crystal; symmetry; system; theory; result
orthorhombic NiHgIn4; Cmmm; -; DFT (r2SCAN); "mean absorption of a small sphere in water from 700 to 1350 nm 2.7 μm² per μm³; mean absorption of a small sphere in water from 400 to 700 nm 10.6 μm² per μm³"
cubic Sc2TcAu; Fm-3m; wavelength: 633, thickness: 10; DFT (r2SCAN); "mean absorption of a small sphere in water from 700 to 1350 nm 5.7 μm² per μm³; mean ε2 of the transitions between bands from 800 to 2500 nm 56.0"
cubic PdGa2; Fm-3m; -; DFT (r2SCAN); "mean absorption of a small sphere in water from 700 to 1350 nm 1.7 μm² per μm³; mean absorption of a small sphere in water from 400 to 700 nm 20.5 μm² per μm³"
LuMgPd2; R-3m; -; DFT (r2SCAN); "mean absorption of a small sphere in water from 700 to 1350 nm 4.3 μm² per μm³; mean absorption of a small sphere in water from 400 to 700 nm 33.5 μm² per μm³"
alpha-AuSe; C2/m; -; r²SCAN+rVV10; "mean absorption of a small sphere in water from 700 to 1350 nm 1.9 μm² per μm³; mean absorption of a small sphere in water from 400 to 700 nm 11.6 μm² per μm³"
Zr2SbP; P63/mmc; -; DFT (r2SCAN); "mean absorption of a small sphere in water from 700 to 1350 nm 5.9 μm² per μm³; mean absorption of a small sphere in water from 400 to 700 nm 12.4 μm² per μm³"
tetragonal MgPtSn; P42/mmc; -; DFT (r2SCAN); "mean absorption of a small sphere in water from 700 to 1350 nm 3.2 μm² per μm³; mean absorption of a small sphere in water from 400 to 700 nm 31.6 μm² per μm³"
orthorhombic CaRhSi; Pnma; -; DFT (r2SCAN); "mean absorption of a small sphere in water from 700 to 1350 nm 6.7 μm² per μm³; mean absorption of a small sphere in water from 400 to 700 nm 20.8 μm² per μm³"